ordered La3IrTe1.5Se0.5 (No. 12) was studied in r²SCAN+rVV10, where its lanthanum 5d density of states at the Fermi energy per eV per lanthanum atom equals 0.63, its lanthanum 4f density of states at the Fermi energy per eV per lanthanum atom equals 0.071, its iridium 5d density of states at the Fermi energy per eV per iridium atom equals 0.075, its tellurium 5s density of states at the Fermi energy per eV per tellurium atom equals 0.007, its tellurium 5p density of states at the Fermi energy per eV per tellurium atom equals 0.13 and its selenium 4p density of states at the Fermi energy per eV per selenium atom equals 0.032.

Within r²SCAN with HSE06 band edges, Zn incorporated on the Li sublattice (Zn_Li) in anticotunnite dilithium oxide (crystallographic site 4c, frac. coords. [0.14, 0.25, 0.58]) is found to have a full width at half maximum of the emission band at 300 K for hole capture at charge -1 of 0.81 eV.

Within r²SCAN+rVV10, Rb3InBr6 (No. 14) is found to have an energy above hull (E_hull) of 31 meV/atom, a cohesive energy of 3.02 eV atom⁻¹ and a density of 3.86 g/cm^3.

Pb2SnF8 (No. 12) was studied in PBEsol, where its total (electronic + ionic) dielectric constant equals 13.9.

Holes in rhombohedral erbium oxide fluoride was studied in HSE06, where its thermoelectric power (TEP) at 300 K with doping of 1e+18 per cubic centimetre equals 722 μV K⁻¹, its thermoelectric power (TEP) at 300 K with doping of 1e+19 per cubic centimetre equals 524 μV K⁻¹, its thermoelectric power (TEP) at 300 K with doping of 1e+20 per cubic centimetre equals 325 μV K⁻¹ and its thermoelectric power (TEP) at 300 K with doping of 1e+21 per cubic centimetre equals 130 μV K⁻¹.

Within r²SCAN+SOC, Hf2WN3 (No. 71) (remark: doubtful: it includes the strain energy of another functional's geometry) is found to have an enthalpy of formation of -1.22 eV atom⁻¹.

Within r2SCAN, Sc3HfIr12 (No. 123) is found to have a width of the photon-energy range with hyperbolic dispersion of 0.00 eV and an average imaginary part of the interband relative permittivity (800–2500 nm) of 53.

Within r²SCAN+DMFT at 600 K, La2Mo2O7 (No. 227) (double counting: following, bands: r2scan, kelvin: 600) is found to have a magnetic-ion character at the poorer band edge in DMFT, set to 0 if gapless or if a wide band determines the gap of 0.00 %.

SrFeAlSe4 (No. 125) was studied in PBEsol+DMFT, where its long-time d-shell moment in the paramagnet (maximum over sites) equals 3.276 Bohr magnetons and its max. instantaneous d moment equals 3.376 Bohr magnetons.

The (010) surface of Au3Sn2 (Fdd2) (3.5 Å film) was studied in PBEsol, where its workfunction equals 4.43 eV.

Y17Al12 (No. 217) was studied in r2SCAN, where its average QTAIM atomic volume of Y equals 20.4 Å^3 and its average QTAIM atomic volume of Al equals 29.8 Å^3.

A Se-on-As antisite defect (Se_As) in SrLaAsSe (No. 160) (in the growth limit that most favours this defect) was studied in r²SCAN+rVV10 with HSE06 band edges, where its midgap formation energy equals -0.43 eV.